First-principles data

| Crystal | Symmetry | Theory | Unit cell volume (12 atoms) [Å³] | Volume per atom [Å³] |
|---|---|---|---|---|
| GaOs₃U₂ | P6₃/mmc | r2SCAN | 209.0 | 17.42 |